{"compound": "Sn₅STe₄", "space_group": "I4/mmm", "method": "PET-OMat-S (machine-learned potential)", "unit cell volume [Å³]": 628.0, "number of formula units Z": 2}
{"compound": "TiW₂TaSi₄", "space_group": "Pmm2", "method": "GGA-PBEsol", "unit cell volume [Å³]": 117.6, "number of atoms in the cell": 8, "volume per atom [Å³]": 14.70}
{"compound": "Pb₃SnSe₄", "space_group": "C2/m", "method": "vdW-DF-cx", "unit cell volume [Å³]": 464.3, "number of formula units Z": 2}
{"compound": "Sr₂PbO₄ (strontium orthoplumbate)", "space_group": "I4/mmm", "method": "BEEF-vdW", "unit cell volume [Å³]": 239.0, "number of formula units Z": 2, "volume per atom [Å³]": 17.07}
{"compound": "TeS", "space_group": "P1", "method": "GGA-PBEsol", "unit cell volume [Å³]": 156.7, "number of atoms in the cell": 6}
{"compound": "AgZrPd2", "space_group": "P63/mmc", "method": "optPBE-vdW", "unit cell volume (8 atoms) [Å³]": 147.5}
{"compound": "Be₃Mn₄Si₃O₁₂S", "space_group": "P4̄3n", "method": "BEEF-vdW", "unit cell volume [Å³]": 582.4, "number of atoms in the cell": 46}
{"compound": "Ba3Pd4As4", "space_group": "C2/m", "method": "r²SCAN", "unit cell volume (22 atoms) [Å³]": 520.3}